First-principles data

According to DFT (r2SCAN), ScPtZn [P-62m] has a volume of the unit cell of 155.4 Å³ and a number of formula units Z of 3.
At the r2SCAN+U level, Lu2NiMnO6 [P21/c] shows a volume of the unit cell of 210.6 Å³, a number of atoms in the cell of 20 and a volume per atom of 10.53 Å³.
At the DFT (PBE) level, In2GaSbAs2 [P3m1] shows a volume of the unit cell (Z = 1) of 177.6 Å³ and a volume per atom of 29.61 Å³.
According to SevenNet-l3i5 (machine-learned potential), Cu6AlGe [Pmm2] has a volume of the unit cell of 100.7 Å³ and a number of formula units Z of 1.
According to DFT (PBEsol), PtAl7 [P2/m] has a volume of the unit cell of 124.1 Å³, a number of formula units Z of 1 and a volume per atom of 15.51 Å³.
According to SevenNet-0 (machine-learned potential), A15 V3As [Pm-3n] has a volume of the unit cell of 107.4 Å³ and a number of formula units Z of 2.
At the DFT (r2SCAN) level, MnNi2CdSb2 [I-42d] shows a volume of the unit cell of 439.4 Å³, a number of formula units Z of 4 and a volume per atom of 18.31 Å³.
At the DFT (r2SCAN) level, Hf2MoPtSi2 [Pmc2_1] shows a volume of the unit cell (Z = 2) of 196.1 Å³.
At the PBE+D3(BJ) level, PbSnAs2 [R3m] shows a volume of the unit cell (hexagonal axes, Z = 3) of 404.7 Å³.
According to HSE06+D3, Y2BiO4Cl [P4mm] has a volume of the unit cell (8 atoms) of 126.6 Å³ and a volume per atom of 15.82 Å³.
According to r2SCAN+U, MgVO2 [P4/mmm] has a volume of the unit cell (12 atoms) of 117.0 Å³.
According to r2SCAN+U, BaSrCoUO6 [P4_2/n] has a volume of the unit cell (Z = 4) of 573.6 Å³.
According to DFT (r2SCAN), HfFeCu2 [P-1] has a volume of the unit cell (Z = 6) of 328.6 Å³.
At the DFT (r2SCAN) level, Mo3N2H [P63/mmc] shows a volume of the unit cell of 114.5 Å³ and a number of formula units Z of 2.
At the r2SCAN+rVV10 level, SrY2O2 [I4/mmm] shows a volume of the unit cell of 275.8 Å³ and a number of formula units Z of 2.
At the r2SCAN+rVV10 level, CsLiHf2S5 [Cm] shows a volume of the unit cell of 992.2 Å³, a number of formula units Z of 4 and a volume per atom of 27.56 Å³.
According to PET-OMAD-S (machine-learned potential), alpha-Pb3V2O8 [C2] has a volume of the unit cell (Z = 2) of 387.7 Å³ and a volume per atom of 14.91 Å³.
At the DFT (PBEsol) level, Sn2Ge9C [P3m1] shows a volume of the unit cell of 274.7 Å³ and a number of atoms in the cell of 12.
According to r2SCAN+rVV10, ThSi [Cmcm] has a volume of the unit cell of 193.7 Å³, a number of formula units Z of 4 and a volume per atom of 24.21 Å³.
At the r2SCAN+rVV10 level, BaTeS2 [P-421m] shows a volume of the unit cell of 215.2 Å³ and a number of formula units Z of 2.
According to MACE-MPA-0 (machine-learned potential), Ca2IrInO6 [C2/m] has a volume of the unit cell (20 atoms) of 256.5 Å³ and a volume per atom of 12.82 Å³.
At the r2SCAN+rVV10 level, ZnMnSn2N4 [I-4] shows a volume of the unit cell (16 atoms) of 219.5 Å³.
At the r2SCAN+rVV10 level, CsC5 [Cmmm] shows a volume of the unit cell (24 atoms) of 316.8 Å³.
According to PET-OMat-S (machine-learned potential), PtPdV6Si2Ge2 [Pm] has a volume of the unit cell of 167.9 Å³ and a number of atoms in the cell of 12.